First-principles data

| Crystal | Space group | Method | Result |
|---|---|---|---|
| USbP | P4/nmm | r²SCAN | unit cell volume (Z = 2) 142.1 Å³ |
| orthorhombic sodium bismuthate(V) | Pnna | r²SCAN | unit cell volume 279.0 Å³; number of formula units Z 4 |
| trigonal Rh2In2Pb | P-3m1 | r²SCAN | unit cell volume 99.90 Å³; number of atoms in the cell 5 |
| ZrPtS4 | P2/m | r2SCAN+D3(BJ) | unit cell volume (6 atoms) 123.7 Å³ |
| La3Ti4O12 | R32 | r²SCAN | unit cell volume (hexagonal axes, 57 atoms) 708.5 Å³; volume per atom 12.43 Å³ |
| tetragonal molybdenum(VI) tetrachloride oxide | I4 | r2SCAN+rVV10 | unit cell volume (12 atoms) 273.6 Å³ |
| zircon-type scandium orthoarsenate | I41/amd | MACE-MPA-0 (machine-learned potential) | unit cell volume (24 atoms) 290.8 Å³ |
| MnAlF5 | Cmcm | r2SCAN+U | unit cell volume 338.2 Å³; number of formula units Z 4 |
| Zr3Al3C5 | P63/mmc | PBEsol | unit cell volume (Z = 2) 264.2 Å³ |
| Sr3V2IrO9 | C2/c | PBE+U | unit cell volume 757.2 Å³; number of formula units Z 4 |
| trigonal Ta12C11Sb | P-3m1 | r²SCAN | unit cell volume (24 atoms) 285.1 Å³; volume per atom 11.88 Å³ |
| cubic In3AsTe3 | I-43m | r2SCAN+rVV10 | unit cell volume (Z = 8) 1880 Å³ |